DFT results

monoclinic InB$_3$O$_6$ (No. 5) | PBEsol | conventional cell volume 245.5 Å³ | number of atoms in the cell 20 | volume per atom 12.28 Å³